Computed values

1. L12 Co₃Nb (space group Pm-3m, No. 221): PET-OMat-S (machine-learned potential) unit cell volume 48.41 Å³, number of atoms in the cell 4, volume per atom 12.10 Å³
2. CuAgAsO₄ (space group I-4, No. 82): PBEsol unit cell volume (Z = 2) 185.1 Å³
3. PdNiRb₂F₆ (space group P4/mmm, No. 123): r2SCAN+U unit cell volume 147.5 Å³, number of atoms in the cell 10, volume per atom 14.75 Å³
4. SnAlBaH (space group P3m1, No. 156): r2SCAN+rVV10 unit cell volume 96.48 Å³, number of atoms in the cell 4
5. MgTe (space group F-43m, No. 216): PBE+D3(BJ) unit cell volume (Z = 4) 263.5 Å³
6. MgLa4Ag2Cu (space group C2/m): r2SCAN unit cell volume 442.0 Å³, number of formula units Z 2
7. SnSi₅ (space group P2/m, No. 10): PBEsol unit cell volume 264.8 Å³, number of formula units Z 2
8. Bi₂Se₂Te (space group I-4m2, No. 119): SevenNet-0 (machine-learned potential) unit cell volume 371.0 Å³, number of atoms in the cell 10
9. Si₂SO₃ (space group C2, No. 5): PBEsol unit cell volume (Z = 2) 199.5 Å³
10. Hf3InN4 (space group Pm-3m): SevenNet-l3i5 (machine-learned potential) unit cell volume (8 atoms) 96.46 Å³
11. FeVAs₂ (space group Pbcn, No. 60): r2SCAN unit cell volume (Z = 4) 242.4 Å³, volume per atom 15.15 Å³
12. Ag₂LaLiP₂ (space group P-3m1, No. 164): PBEsol unit cell volume (Z = 1) 108.3 Å³
13. Pt₅Si (space group P-62m, No. 189): PBEsol unit cell volume (Z = 1) 88.00 Å³
14. HB3O5 (space group P21): r2SCAN unit cell volume 127.6 Å³, number of atoms in the cell 18, volume per atom 7.090 Å³
15. In₇Au₉Th₈ (space group F-43m, No. 216): r2SCAN unit cell volume (96 atoms) 2603 Å³, volume per atom 27.11 Å³
16. rutile PtO₂ (space group P4₂/mnm, No. 136): MACE-MPA-0 (machine-learned potential) unit cell volume (6 atoms) 67.74 Å³
17. Al₄Ru₅Nb (space group P4/mmm, No. 123): HSE06 unit cell volume (10 atoms) 137.0 Å³, volume per atom 13.70 Å³
18. Sn₃AgNi₄Ca₂ (space group P-4m2, No. 115): r2SCAN unit cell volume 193.1 Å³, number of atoms in the cell 10
19. SnZn2O3 (space group P3m1): MACE-MPA-0 (machine-learned potential) unit cell volume 85.83 Å³, number of formula units Z 1
20. cubic BaZrO3 (space group Pm-3m): PBE unit cell volume 75.74 Å³, number of atoms in the cell 5, volume per atom 15.15 Å³
21. Ni₃Pd₄Co (space group P3m1, No. 156): PET-OMat-S (machine-learned potential) unit cell volume 106.0 Å³, number of formula units Z 1, volume per atom 13.25 Å³
22. PdLiIn2 (space group Fm-3m): r2SCAN unit cell volume 281.4 Å³, number of formula units Z 4, volume per atom 17.59 Å³
23. Pd₄Ti₃Si₄ (space group Immm, No. 71): PBEsol unit cell volume (Z = 2) 324.4 Å³
24. Ni₅Ru₄V₄ (space group I4/m, No. 87): PET-OMat-S (machine-learned potential) unit cell volume (26 atoms) 325.4 Å³, volume per atom 12.52 Å³
25. AuLiPd₆Pt₄ (space group I4/mmm, No. 139): r2SCAN unit cell volume (24 atoms) 360.4 Å³
26. Al₂ScB₅N₈ (space group Cm, No. 8): PBEsol unit cell volume 251.5 Å³, number of atoms in the cell 32
27. Zr₃Sr₂BaO₉ (space group P-3m1, No. 164): SevenNet-0 (machine-learned potential) unit cell volume (15 atoms) 225.1 Å³
28. Ni₂CoTi (space group P6₃/mmc, No. 194): r2SCAN unit cell volume (24 atoms) 274.1 Å³
29. RuZrSiN (space group R3m, No. 160): r2SCAN unit cell volume (hexagonal axes) 173.3 Å³, number of formula units Z 3
30. PbS₂ (space group P4₂/nmc, No. 137): MACE-MPA-0+D3(BJ) (machine-learned potential) (remark: doubtful: it relaxed to a cell whose proportions differ from the given one's by over 8%) unit cell volume (6 atoms) 149.4 Å³, volume per atom 24.90 Å³
31. Ti5MoAl2C4 (space group P3m1): r2SCAN unit cell volume (12 atoms) 150.1 Å³
32. CoFeO2 (space group Aem2): r2SCAN unit cell volume (Z = 4) 185.1 Å³, volume per atom 11.57 Å³